C8Mo2N7PtTa8W6 (P-6m2) by PBEsol => shear elastic modulus 241 GPa, Young's modulus 592 GPa
Ba2Ga3Al intermetallic (Fmmm) by r2SCAN => shear elastic modulus 28.1 GPa, Young's modulus 68.5 GPa, Poisson ratio (ν) 0.22, calculated density 4.80 g/cm^3, bulk modulus under hydrostatic loading 40.2 GPa, universal elastic anisotropy index 0.08